First-principles data

Compound & Space group & Functional & Result \\
\hline
rock-salt AlAs & Fm-3m & PET-OMAD-S (machine-learned potential) & unit cell volume (8 atoms) 144.1 Å³ \\
WMoGeSi3 & Amm2, #38 & r2SCAN meta-GGA & unit cell volume 165.5 Å³; number of formula units Z 2 \\
TaSbO5 & I4mm, #107 & MACE-MPA-0 (machine-learned potential) & unit-cell volume (Z = 2) 265.6 Å³; volume per atom 18.97 Å³ \\
Ca3Sn2PbTe6 & C2/m, #12 & DFT (PBEsol) & unit cell volume (Z = 2) 760.4 Å³ \\